Ca3N2 (#167), Tb_Ca center | r2SCAN with HSE06 band edges (remark: further charges may be stable; 4f levels left out) | (+1/0) charge transition level above the VBM 1.70 eV | donor ionization energy (+1/0) 0.02 eV
BiCa2O6Ta (#225) | vdW-DF-cx | harmonic average of the effective mass of holes over crystal directions 0.346 m₀
Sc2SiTe (#166) | PBEsol + SOC | temperature coefficient of resistance (TCR) at 300 K 0.39 % per K | resistivity ρ at T = 77 K 2.1 μΩ cm | ρ_wire (8 nm, 300 K, best of three axes) 57 μΩ cm | current-weighted MFP at 300 K 20 nm | Drude momentum relaxation time at 300 K 32 fs | electronic thermal conductivity LσT at 300 K (Wiedemann–Franz) 39 W/(m·K)
C5H3AgO3 (P21/c) | r2SCAN+rVV10 | stiffness coefficient c44 17.3 GPa | stiffness coefficient c55 8.6 GPa | stiffness coefficient c66 10.9 GPa | stiffness coefficient c15 10.7 GPa | stiffness coefficient c25 -1.4 GPa | stiffness coefficient c35 -1.5 GPa